Calculated properties

With r2SCAN+rVV10, we obtain for CsTl2ScCl6 (space group R-3) a mean electron mass of 4.20 electron masses.
Calculations on Nb on W's site in W7MoSe16 (space group P-6m2) (site 3k at 0.83 0.17 0.5) with r2SCAN+rVV10 with HSE06 band edges yield a transition level above valence band (0/-1) of 0.09 eV and a transition level below conduction band (0/-1) of 1.39 eV.
Calculations on a MoP(101̄0)/TaC(100) junction with r2SCAN+rVV10 yield a work of separation of 2.23 J/m², a shortest distance across of 1.83 Å and a contact potential of 1.77 eV.
With r2SCAN meta-GGA, we obtain for La₂YCo₂B₂N₃ (space group #139) a quadrupole coupling size (B) of 0.934 MHz and a highest NQR line (B) of 0.467 MHz.
Calculations on CoInZrS₃ (space group #63) with r2SCAN meta-GGA yield a mean field temperature of 140 K, a Curie Weiss temperature of -98 K, a magnon bandwidth of 48 meV and a fastest magnon speed of 17 km/s.
Calculations on BaP₄Te₂ (space group #62) with r2SCAN + spin-orbit coupling (remark: The undoped crystal's own electrons and holes change the coefficient by 10 μV/K or more up to 10¹⁸ per cm³ at 900 K, and the second set's often at heavier doping and lower temperature too. Those values hang on the gap, and on giving electrons and holes the same relaxation time. r2SCAN usually makes a gap too narrow. HSE06 gives these bands a gap of 1.64 eV) yield a undoped conductivity over relaxation time (a, 900 K) of 0.0027 ×10¹⁸ per Ω m s, a undoped conductivity over relaxation time (b, 900 K) of 0.0031 ×10¹⁸ per Ω m s and a undoped conductivity over relaxation time (c, 900 K) of 0.0032 ×10¹⁸ per Ω m s.
With r2SCAN meta-GGA, we obtain for La₃RhPd (space group #146) a net moment of 0.0 μB per atom.
With DFT-LDA, we obtain for MnP-type zirconium monotelluride (space group #62) (+4.5% shear, axes [010] and [001]) a density of states within about 0.2 eV of the Fermi level of 0.445 states/eV per atom.